{"compound": "tetragonal ordered CdSn0.5Si0.5As2", "space_group": "I-42m", "method": "PBEsol", "elastic constant C33 [GPa]": 88.77, "elastic constant C44 [GPa]": 33.61, "Poisson's ratio (Hill average)": 0.319, "longitudinal speed of sound in a polycrystal [km/s]": 4.138, "transverse speed of sound in a polycrystal [km/s]": 2.135, "elastic Debye temperature [K]": 241.0}